Computed values

r2SCAN + spin-orbit coupling run on hexagonal KSnSb in P6_3mc (remark: The undoped crystal's own electrons and holes change the coefficient by 10 μV/K or more up to 10¹⁸ per cm³ at 600 K and up to 10¹⁹ at 900 K, and the second set's often at heavier doping and lower temperature too. Those values, of which some even have their sign reversed, hang on the gap, and on giving electrons and holes the same relaxation time. r2SCAN usually makes a gap too narrow. HSE06 gives these bands a gap of 0.64 eV) finished: intrinsic Seebeck coefficient at 300 K with DOS scattering = 503 μV/K, intrinsic Seebeck coefficient at 600 K with DOS scattering = 239 μV/K, intrinsic Seebeck coefficient at 900 K with DOS scattering = 140 μV/K
HSE06 + spin-orbit coupling run on trigonal tungsten sulfide selenide (WSeS) in P-3m1 finished: intrinsic Seebeck coefficient at 900 K with DOS scattering = 442 μV/K
r2SCAN + spin-orbit coupling run on RhSbSe in P213 (remark: The undoped crystal's own electrons and holes change the coefficient by 10 μV/K or more up to 10¹⁹ per cm³ at 900 K, and the second set's often at heavier doping and lower temperature too. Those values hang on the gap, and on giving electrons and holes the same relaxation time. r2SCAN usually makes a gap too narrow. HSE06 gives these bands a gap of 1.13 eV) finished: intrinsic Seebeck coefficient at 600 K with DOS scattering = 613 μV/K, intrinsic Seebeck coefficient at 900 K with DOS scattering = 359 μV/K
r2SCAN + spin-orbit coupling run on orthorhombic titanium diphosphide (TiP2) in Pnma (remark: The undoped crystal's own electrons and holes change the coefficient by 10 μV/K or more up to 10²¹ per cm³ at 300 K, up to 10²¹ at 600 K and up to 10²¹ at 900 K, and the second set's often at heavier doping and lower temperature too. Those values, of which some even have their sign reversed, hang on the overlap, and on giving electrons and holes the same relaxation time. r2SCAN can close a real gap) finished: intrinsic Seebeck coefficient at 300 K with DOS scattering = 32 μV/K, intrinsic Seebeck coefficient at 600 K with DOS scattering = 24 μV/K
r2SCAN + spin-orbit coupling run on orthorhombic LiSr2Si3 in Fddd (remark: The undoped crystal's own electrons and holes change the coefficient by 10 μV/K or more up to 10²⁰ per cm³ at 300 K, up to 10²⁰ at 600 K and up to 10²¹ at 900 K, and the second set's often at heavier doping and lower temperature too. Those values, of which some even have their sign reversed, hang on the gap, and on giving electrons and holes the same relaxation time. r2SCAN usually makes a gap too narrow. HSE06 gives these bands no gap) finished: intrinsic Seebeck coefficient at 300 K with DOS scattering = 14 μV/K, intrinsic Seebeck coefficient at 600 K with DOS scattering = 8 μV/K, intrinsic Seebeck coefficient at 900 K with DOS scattering = 7 μV/K
r2SCAN + spin-orbit coupling run on monoclinic Ca6Te5Se in C2/m finished: intrinsic Seebeck coefficient at 900 K with DOS scattering = -65 μV/K
r2SCAN + spin-orbit coupling run on cubic scandium(III) hydride (remark: The undoped crystal's own electrons and holes change the coefficient by 10 μV/K or more up to 10²¹ per cm³ at 300 K, up to 10²¹ at 600 K and up to 10²¹ at 900 K, and the second set's often at heavier doping and lower temperature too. Those values, of which some even have their sign reversed, hang on the overlap, and on giving electrons and holes the same relaxation time. r2SCAN can close a real gap. HSE06 gives these bands no gap) finished: intrinsic Seebeck coefficient at 300 K with DOS scattering = 69 μV/K, intrinsic Seebeck coefficient at 600 K with DOS scattering = 127 μV/K, intrinsic Seebeck coefficient at 900 K with DOS scattering = 128 μV/K
r2SCAN + spin-orbit coupling run on tetragonal ZrOTe in P4/nmm (remark: The undoped crystal's own electrons and holes change the coefficient by 10 μV/K or more up to 10¹⁸ per cm³ at 600 K and up to 10¹⁹ at 900 K, and the second set's often at heavier doping and lower temperature too. Those values hang on the gap, and on giving electrons and holes the same relaxation time. r2SCAN usually makes a gap too narrow. HSE06 gives these bands a gap of 1.04 eV) finished: intrinsic Seebeck coefficient at 600 K with DOS scattering = 508 μV/K, intrinsic Seebeck coefficient at 900 K with DOS scattering = 348 μV/K
HSE06 + spin-orbit coupling run on WMo2Se4S2 in P3m1 finished: intrinsic Seebeck coefficient at 600 K with DOS scattering = -763 μV/K, intrinsic Seebeck coefficient at 900 K with DOS scattering = -567 μV/K
HSE06 + spin-orbit coupling run on Sr3SnSe4 in P4/mmm finished: intrinsic Seebeck coefficient at 600 K with DOS scattering = 42 μV/K, intrinsic Seebeck coefficient at 900 K with DOS scattering = 29 μV/K
r2SCAN + spin-orbit coupling run on W3Te2Se4 in P-6m2 (remark: The undoped crystal's own electrons and holes change the coefficient by 10 μV/K or more up to 10¹⁸ per cm³ at 600 K and up to 10¹⁹ at 900 K, and the second set's often at heavier doping and lower temperature too. Those values, of which some even have their sign reversed, hang on the gap, and on giving electrons and holes the same relaxation time. r2SCAN usually makes a gap too narrow. HSE06 gives these bands a gap of 0.77 eV) finished: intrinsic Seebeck coefficient at 300 K with DOS scattering = 186 μV/K, intrinsic Seebeck coefficient at 600 K with DOS scattering = 69 μV/K
r2SCAN + spin-orbit coupling run on orthorhombic TiPtSi in Pnma (remark: The undoped crystal's own electrons and holes change the coefficient by 10 μV/K or more up to 10²¹ per cm³ at 300 K, up to 10²¹ at 600 K and up to 10²¹ at 900 K, and the second set's often at heavier doping and lower temperature too. Those values hang on the overlap, and on giving electrons and holes the same relaxation time. HSE06 gives these bands no gap) finished: intrinsic Seebeck coefficient at 300 K with DOS scattering = -31 μV/K, intrinsic Seebeck coefficient at 600 K with DOS scattering = -34 μV/K, intrinsic Seebeck coefficient at 900 K with DOS scattering = -25 μV/K